DFT results

LDA+SOC run on L10 PtFe [P4/mmm] (remark: not the ground state) finished: magnetic moment = 0.00 μB/formula unit
DFT-PBEsol run on trigonal Ti9In2N8 [P-3m1, #164] finished: total spin moment = 0.00 μB per formula unit
DFT-r2SCAN run on rhombohedral CaRb3AsI2 [R3m, #160] finished: magnetic moment per formula unit = 0.00 μB
DFT-PBEsol run on Heusler AlCo2Ti finished: total spin moment = 0.95 μB per formula unit
DFT-PBEsol run on rhombohedral Li4C4Bi [R-3m, #166] finished: net magnetic moment = 0.00 μB/formula unit
DFT-r2SCAN run on orthorhombic Zn2Ir3Fe [Cmmm, #65] (remark: other calculations of this phase find no net moment) finished: total spin moment per formula unit = 4.31 μB
r²SCAN+U+rVV10 run on monoclinic MnSrCl6 [C2/c, #15] finished: magnetic moment = 3.00 μB/formula unit
DFT-r2SCAN run on cubic ZnRh2Li [Fm-3m, #225] finished: net magnetic moment = 0.34 μB per formula unit